formula & theory & Gibbs energy of GB segregation [eV] & segregation energy at the most favorable site [eV] & misfit volume ΔV [Å³] \\
\hline
solid solution of sodium in silver at a temperature of 500 K & r2SCAN meta-GGA & -0.287 & -0.373 & 3.806 \\
Ge in Al at 650 K & r2SCAN meta-GGA & -0.370 & -0.427 & 1.99 \\